Q: What does MACE-MPA-0 (machine-learned potential) give for tetragonal NaLaHf2O6 (space group P4/mmm, #123)?
A: The volume of the conventional unit cell (Z = 1) is 138.4 Å³.

Q: What does r2SCAN+D3(BJ) give for 1T-PdSe2?
A: The cell volume (3 atoms) is 59.17 Å³.

Task: estimate the r2SCAN+rVV10 result for trigonal Mo3AlNi2 (space group P3m1, #156).
Answer: unit cell volume (Z = 1) 82.96 Å³

Task: estimate the r²SCAN result for tetragonal InAgO (space group P-42m, #111).
Answer: unit cell volume (Z = 4) 241.6 Å³

Q: What does r²SCAN give for orthorhombic Y2Ge (space group Pnma, #62)?
A: The conventional cell volume is 311.8 Å³ and the number of atoms in the cell is 12.

Task: estimate the PBE+U result for rhombohedral CdNiO2 (space group R-3m, #166).
Answer: volume of the conventional unit cell (hexagonal axes, Z = 3) 138.1 Å³ and volume per atom 11.51 Å³

Task: estimate the r²SCAN result for tetragonal Co4Pd6Pt4Be (space group I4/mmm, #139).
Answer: unit cell volume 405.0 Å³, number of atoms in the cell 30 and volume per atom 13.50 Å³

Q: What does r²SCAN give for Pb3Ge5 (space group Pmm2)?
A: The cell volume V is 235.1 Å³ and the number of formula units Z is 1.

Q: What does GGA-PBEsol give for rhombohedral MgAl2GeO6 (space group R3, #146)?
A: The unit cell volume (hexagonal axes, Z = 3) is 273.2 Å³.

Task: estimate the r2SCAN+U+rVV10 result for triclinic GdTi16Ge15O48 (space group P1, #1).
Answer: unit-cell volume 1076 Å³ and number of atoms in the cell 80

Task: estimate the DFT-LDA result for rock-salt CrN (space group Fm-3m) (remark: not the ground state).
Answer: volume of the unit cell 63.68 Å³ and number of atoms in the cell 8

Q: What does r²SCAN give for tetragonal Mn2AgAl (space group P4/mmm, #123)?
A: The cell volume is 61.68 Å³, the number of formula units Z is 1 and the volume per atom is 15.42 Å³.

Task: estimate the r²SCAN result for rhombohedral Hf3In2N2 (space group R-3m, #166).
Answer: conventional cell volume (hexagonal axes) 343.8 Å³, number of atoms in the cell 21 and volume per atom 16.37 Å³

Q: What does r²SCAN give for monoclinic Zr2GeSeS4 (space group P21/m, #11)?
A: The volume of the conventional unit cell (Z = 2) is 409.9 Å³.

Q: What does r²SCAN give for tetragonal K2HgO2 (space group I4/mmm, #139)?
A: The cell volume is 212.2 Å³, the number of atoms in the cell is 10 and the volume per atom is 21.22 Å³.

Q: What does rev-vdW-DF2 give for rhombohedral CaAl2S4 (space group R-3m, #166)?
A: The unit cell volume (hexagonal axes) is 467.2 Å³ and the number of atoms in the cell is 21.

Q: What does GGA-PBEsol give for rhombohedral In4GaP2Sb3 (space group R3m, #160)?
A: The volume of the unit cell (hexagonal axes) is 887.3 Å³ and the number of formula units Z is 3.

Task: estimate the vdW-DF2 result for rhombohedral NaIrSSe (space group R3m, #160).
Answer: volume of the conventional unit cell (hexagonal axes) 303.2 Å³, number of formula units Z 3 and volume per atom 25.27 Å³

Q: What does PET-OMAD-S (machine-learned potential) give for hexagonal PtPb?
A: The unit cell volume is 87.84 Å³ and the number of formula units Z is 2.

Q: What does GGA-PBE give for LaPtAs (space group I4/mmm)?
A: The conventional cell volume (12 atoms) is 270.8 Å³.

Task: estimate the HSE result for orthorhombic CsLu7S11 (space group Cmce, #64).
Answer: cell volume V 3896 Å³ and number of atoms in the cell 152

Task: estimate the GGA-PBEsol result for rhombohedral Zn3Sc2O6 (space group R3m, #160).
Answer: cell volume (hexagonal axes) 400.1 Å³ and number of atoms in the cell 33

Q: What does r2SCAN+rVV10 give for triclinic KLiSn2Cl6 (space group P1, #1)?
A: The volume of the conventional unit cell (10 atoms) is 286.4 Å³.

Task: estimate the MACE-MPA-0 (a learned potential that was trained on PBE), at its own relaxed structure and not DFT's result for hexagonal Lu5Sn3 (space group P63/mcm, #193).
Answer: cell volume V 427.4 Å³ and number of atoms in the cell 16